Crystal  Symmetry  Case  Functional  HSE06+G0W0 band gap with spin-orbit coupling [eV]  Conduction band edge spin splitting (HSE06+G0W0 with SOC) [eV]  Separation between the CBM and the lowest empty d state in spin-orbit-corrected one-shot GW starting from HSE06 [eV]
triclinic Ni₃Cr₄NbO₁₂  No. 1  start: HSE06  spin-polarised G0W0 from HSE06 (with r2SCAN+U's spin-orbit coupling added)  2.18  1.30  0.00